First-principles data

monoclinic Cd2Si2AsP3 [No. 5], on the lattice of Cd2Ge2AsP3 by GGA-PBEsol → lowest optical-branch frequency at the BZ center (negative for an imaginary mode) 63.10 cm-1
half-Heusler HfPtGe, at 5 GPa by r²SCAN → lowest optical-branch frequency at the BZ center (negative for an imaginary mode) 181.9 cm-1, orientation-averaged phonon thermal conductivity at 300 K 21.84 W/(m·K), average lattice thermal conductivity of the isotopically pure crystal at 300 K 22.53 W/(m·K)
orthorhombic Ba3Ti2O7 [No. 42], -2.25% uniaxial strain along [010] by GGA-PBEsol → lowest optical-branch frequency at the BZ center (negative for an imaginary mode) 78.18 cm-1, average electronic part of the relative permittivity 5.398, direction-averaged n(0) 2.323
hexagonal BaCuAs [No. 187], on the lattice of BaPdAs by r²SCAN → lowest optical-branch frequency at the BZ center (negative for an imaginary mode) 88.45 cm-1
rhombohedral Ba4N2HBr [No. 166], -0.75% biaxial strain in the (0001) plane by r²SCAN → lowest optical-branch frequency at the BZ center (negative for an imaginary mode) 25.54 cm-1, average electronic part of the relative permittivity 5.442, direction-averaged n(0) 2.333
orthorhombic ordered In0.25Al0.75P [No. 25], on the lattice of InAl3As4 by r²SCAN → lowest optical-branch frequency at the BZ center (negative for an imaginary mode) 89.98 cm-1
trigonal SiNi3Ge2 [No. 156] by PET-OMat-S (machine-learned potential) → lowest optical-branch frequency at the BZ center (negative for an imaginary mode) 34.48 cm-1
monoclinic Y6Zn4GaSn [No. 12] by PET-OMAD-S (machine-learned potential) → lowest optical-branch frequency at the BZ center (negative for an imaginary mode) 62.65 cm-1
tetragonal Ag8Si [No. 139] by GFN1-xTB (tight binding) → lowest optical-branch frequency at the BZ center (negative for an imaginary mode) 63.69 cm-1
Sn2In2Te5 [Cm] by r²SCAN → lowest optical-branch frequency at the BZ center (negative for an imaginary mode) -29.75 cm-1
CaY2Pt2Au [I4mm] by GGA-PBEsol → lowest optical-branch frequency at the BZ center (negative for an imaginary mode) 38.61 cm-1
CsPH [P1] by SevenNet-0 (machine-learned potential) (remark: doubtful: it relaxed to a cell whose proportions differ from the given one's by over 8%) → lowest optical-branch frequency at the BZ center (negative for an imaginary mode) 37.28 cm-1
orthorhombic Zr2Ni2Sn [No. 65], +1.5% biaxial strain in the (010) plane by GGA-PBEsol → lowest optical-branch frequency at the BZ center (negative for an imaginary mode) 86.99 cm-1
B3As2Sb [Imm2], -1.2% biaxial strain in the (010) plane by GGA-PBEsol → lowest optical-branch frequency at the BZ center (negative for an imaginary mode) 139.4 cm-1
tetragonal Cs2CaH2F2 [No. 139] by BEEF-vdW → lowest optical-branch frequency at the BZ center (negative for an imaginary mode) 47.97 cm-1
tetragonal ordered ZnSe0.8Te0.2 [No. 119], +2% biaxial strain in the (100) plane by r²SCAN → lowest optical-branch frequency at the BZ center (negative for an imaginary mode) 48.36 cm-1